According to DFT (r2SCAN), CuZnTiP₃O₁₂ (R3c, No. 161) has an electric field gradient Vzz at Cu of 1.53 ×10²¹ V/m², an EFG asymmetry parameter η at the Cu site of 0.00, an absolute value of eQV_zz/h at the copper nucleus of 8.16 MHz, a position of the highest-frequency peak in the copper NQR spectrum of 4.08 MHz, an electric field gradient Vzz at Zn of -2.54 ×10²¹ V/m² and an EFG asymmetry parameter η at the Zn site of 0.00. According to DFT (r2SCAN), Sn₂Au (Pnnm, No. 58) has an electric field gradient Vzz at Sn of 9.93 ×10²¹ V/m² and an EFG asymmetry parameter η at the Sn site of 0.80. At the DFT (r2SCAN) level, Pd₂ScLa (P4/mmm, No. 123) shows an electric field gradient Vzz at La of -14.9 ×10²¹ V/m², an EFG asymmetry parameter η at the La site of 0.00, an absolute value of eQV_zz/h at the lanthanum nucleus of 74.4 MHz, a position of the highest-frequency peak in the lanthanum NQR spectrum of 15.9 MHz, an electric field gradient Vzz at Sc of 2.03 ×10²¹ V/m² and an EFG asymmetry parameter η at the Sc site of 0.00. According to r²SCAN+rVV10, LiPbPaS4 (Imma) has an electric field gradient Vzz at Pa of 22.1 ×10²¹ V/m² and an EFG asymmetry parameter η at the Pa site of 0.75. At the DFT (r2SCAN) level, Cd₂Na₂F₇ (Cmmm, No. 65) shows an electric field gradient Vzz at Na of 0.85 ×10²¹ V/m², an EFG asymmetry parameter η at the Na site of 0.21, an absolute value of eQV_zz/h at the sodium nucleus of 2.13 MHz, a position of the highest-frequency peak in the sodium NQR spectrum of 1.07 MHz, an electric field gradient Vzz at Cd of 1.67 ×10²¹ V/m² and an EFG asymmetry parameter η at the Cd site of 0.95. According to DFT (r2SCAN), PtPd₄W (P2/m, No. 10) has an electric field gradient Vzz at W of -12.3 ×10²¹ V/m² and an EFG asymmetry parameter η at the W site of 0.57. According to DFT (r2SCAN), Ca4LaPd2 (P21/m) has an electric field gradient Vzz at La of -4.24 ×10²¹ V/m², an EFG asymmetry parameter η at the La site of 0.23, an absolute value of eQV_zz/h at the lanthanum nucleus of 21.1 MHz and a position of the highest-frequency peak in the lanthanum NQR spectrum of 4.50 MHz. At the DFT (r2SCAN) level, HfMg₆Y (Cmmm, No. 65) shows an electric field gradient Vzz at Y of -6.87 ×10²¹ V/m², an EFG asymmetry parameter η at the Y site of 0.33, an electric field gradient Vzz at Hf of -20.5 ×10²¹ V/m², an EFG asymmetry parameter η at the Hf site of 0.22, an absolute value of eQV_zz/h at the hafnium nucleus of 1670 MHz and a position of the highest-frequency peak in the hafnium NQR spectrum of 356 MHz. According to r²SCAN+rVV10, HgRbCl₃ (C2/m, No. 12) has an electric field gradient Vzz at Rb of -1.51 ×10²¹ V/m², an EFG asymmetry parameter η at the Rb site of 0.77, an absolute value of eQV_zz/h at the rubidium nucleus of 4.88 MHz and a position of the highest-frequency peak in the rubidium NQR spectrum of 2.67 MHz. At the DFT (r2SCAN) level, FeCr₄Nb₅ (P4/mmm, No. 123) shows an electric field gradient Vzz at Fe of -2.03 ×10²¹ V/m² and an EFG asymmetry parameter η at the Fe site of 0.00. At the DFT (r2SCAN) level, AlTiGe (Cmcm, No. 63) shows an electric field gradient Vzz at Ti of -2.76 ×10²¹ V/m², an EFG asymmetry parameter η at the Ti site of 0.73, an absolute value of eQV_zz/h at the titanium nucleus of 16.5 MHz, a position of the highest-frequency peak in the titanium NQR spectrum of 3.33 MHz, an electric field gradient Vzz at Al of 0.88 ×10²¹ V/m² and an EFG asymmetry parameter η at the Al site of 0.22. According to DFT (r2SCAN), Al₆Cu₆Zr (Immm, No. 71) has an electric field gradient Vzz at Zr of -1.02 ×10²¹ V/m², an EFG asymmetry parameter η at the Zr site of 0.36, an absolute value of eQV_zz/h at the zirconium nucleus of 4.35 MHz and a position of the highest-frequency peak in the zirconium NQR spectrum of 1.28 MHz.